Compound  Symmetry  Method  Remark  Result
Ba2CuTeO6  I4/mmm  DFT-HSE06  -  cell volume (Z = 2) 271.8 Å³
ordered Zr₀.₇₅Ti₀.₂₅O₂  Ia3̄, cubic  DFT-r2SCAN  -  cell volume 1051 Å³; number of atoms in the cell 96
Pt3O4  Pm-3n  DFT-r2SCAN  -  cell volume (14 atoms) 175.0 Å³; volume per atom 12.50 Å³
W₃RuIr₂  P4/mmm, tetragonal  DFT-r2SCAN  -  cell volume (6 atoms) 89.04 Å³
LaGaO₃  Imma, orthorhombic  DFT-PBE  -  cell volume (Z = 4) 243.8 Å³
LaAlSe₂  Cm, monoclinic  PBE0  -  cell volume 395.9 Å³; number of formula units Z 4
HfSnPtSeS5  P1  r2SCAN+rVV10  -  cell volume (9 atoms) 204.1 Å³
WGe₄C₅  R3m, rhombohedral  PET-OMAD-S (machine-learned potential)  -  cell volume (hexagonal axes) 362.5 Å³; number of formula units Z 3
t-ZrO₂  -  DFT-PBEsol  -  cell volume 66.59 Å³; number of formula units Z 2
W₅Mo₄Re₃C₁₂  P4/mmm, tetragonal  DFT-r2SCAN  -  cell volume 290.6 Å³; number of formula units Z 1; volume per atom 12.11 Å³
Ti4SiC5  R3m  rev-vdW-DF2  -  cell volume (hexagonal axes, Z = 3) 351.5 Å³
Na3Li2Cu3Ti4O12  P-62m  r2SCAN+U  -  cell volume (Z = 1) 259.4 Å³
Be₂H₃BO₅  P1, triclinic  rVV10  -  cell volume (Z = 1) 91.80 Å³; volume per atom 8.346 Å³
TaRuFeIn  F-43m  PET-OMat-S (machine-learned potential)  -  cell volume 246.5 Å³; number of atoms in the cell 16
ordered InAs₀.₈Sb₀.₂  I4̄m2, tetragonal  SOGGA  -  cell volume 582.9 Å³; number of atoms in the cell 20
SnGeSe₄  P2/m, monoclinic  vdW-DF-cx  -  cell volume 150.6 Å³; number of formula units Z 1
Ba₂SrNa  P4mm, tetragonal  r2SCAN+SOC  -  cell volume 231.6 Å³; number of formula units Z 1
Pt₈Au  Immm, orthorhombic  DFT-r2SCAN  -  cell volume (Z = 2) 279.2 Å³
ilmenite NiTiO3  R-3  DFT-HSE06  -  cell volume (hexagonal axes) 301.2 Å³; number of atoms in the cell 30
quartz-type BPO4  P3221  DFT-PBE  -  cell volume (18 atoms) 180.2 Å³; volume per atom 10.01 Å³
Ge4Sn2SeTe5  Cm  MACE-MPA-0 (machine-learned potential)  doubtful  cell volume (Z = 2) 703.7 Å³
YLu₃S₈  P1, triclinic  DFT-r2SCAN  -  cell volume (Z = 1) 263.4 Å³
CaScTaPt₂  I4̄m2, tetragonal  WC  -  cell volume (10 atoms) 212.8 Å³
LiNbO3-type LiTaO₃  -  DFT-PBEsol  -  cell volume (hexagonal axes) 315.8 Å³; number of formula units Z 6
Fe2Ni5Al  I4/mmm  DFT-r2SCAN  -  cell volume 177.3 Å³; number of atoms in the cell 16
La₂IrO₆  P2₁2₁2₁, orthorhombic  DFT-r2SCAN  -  cell volume (Z = 4) 528.8 Å³; volume per atom 14.69 Å³
Mg₂ZnS₂Se  Cmc2₁, orthorhombic  DFT-HSE06  -  cell volume 549.6 Å³; number of atoms in the cell 24; volume per atom 22.90 Å³
Ca3Re2O7  I4/mmm  DFT-PBEsol  -  cell volume 295.2 Å³; number of atoms in the cell 24
ordered HgGeP₁.₅As₀.₅  C2, monoclinic  r2SCAN+rVV10  -  cell volume 364.8 Å³; number of atoms in the cell 16
NiRh3Ag2Cu6  I4mm  DFT-r2SCAN  -  cell volume (24 atoms) 313.2 Å³
Pd₂Au  I4/mmm, tetragonal  AM05  -  cell volume 91.56 Å³; number of atoms in the cell 6
MgAuP  P3m1  MACE-MPA-0 (machine-learned potential)  -  cell volume 123.2 Å³; number of atoms in the cell 6